Compound & Space group & Functional & m*_DOS,e [m0] & DOS effective mass md* for holes [m0] & Minimum energy separation to the next conduction band for states near the CBM [eV] & Lightest principal electron mass [m0] & Largest principal value of the conduction-band effective mass tensor [m0] & Energy of the lowest opposite-spin conduction state above the conduction band minimum [eV] \\
\hline
InYTe3 & R3m, No. 160 & r2SCAN+rVV10 & 1.00 & 1.53 & 1.21 & 0.39 & 0.41 & 0.00 \\